Simulation summary

formula & space group & case & method & remark & result \\
\hline
HfO2 & Pca21 & Ta on Hf's site & PBE0 & - & metastable transition level above valence band (-1/-2) 5.80 eV \\
c-In2O3 & - & Sn–vacancy complex (Sn(In)–V(O)) & DFT (r2SCAN) & - & metastable transition level above valence band (+3/+2) 1.35 eV; metastable transition level above valence band (+2/+1) 1.28 eV \\
wurtzite GaN & P63mc & F on N's site next to Mg on Ga's site & hybrid DFT (HSE06) & - & metastable transition level above valence band (0/-1) 2.83 eV; metastable transition level below conduction band (0/-1) 0.36 eV \\
hafnon (HfSiO4) & - & La–H complex (La(Hf)–H(i)) & hybrid DFT (HSE06) & - & metastable transition level above valence band (0/-1) 6.40 eV; metastable transition level below conduction band (0/-1) 0.84 eV; metastable transition level above valence band (-1/-2) 3.66 eV; metastable transition level below conduction band (-1/-2) 3.58 eV \\
ordered Hf0.5Zr0.5O2 & Pc, no. 7 & Ga–Si complex (Ga(Hf)–Si(Hf)), ordered mixed crystal & hybrid DFT (HSE06) & - & metastable transition level above valence band (-1/-2) 5.30 eV; metastable transition level below conduction band (-1/-2) 0.28 eV \\
alpha-SnO & - & F–Y complex (F(O)–Y(Sn)) & DFT (r2SCAN) & F_O–Y_Sn(+2) has rearranged away from the named sites & metastable transition level above valence band (+2/+1) 0.17 eV \\
α-Al2O3 & - & Ge–O complex (Ge(Al)–O(i)) & DFT (r2SCAN) & - & metastable transition level above valence band (+1/0) 3.14 eV; metastable transition level above valence band (0/-1) 2.63 eV; metastable transition level above valence band (-1/-2) 5.22 eV; metastable transition level above valence band (-2/-3) 5.31 eV \\